Computed values

Sc2ZrTiO (scandium zirconium titanium oxide) (P4/mmm)
functional: DFT (r2SCAN)
absorption cross section per unit volume of a small sphere in water from 400 to 700 nm: 18 μm²/μm³
absorption cross section per unit volume of a small sphere in water from 700 to 1350 nm: 5.9 μm²/μm³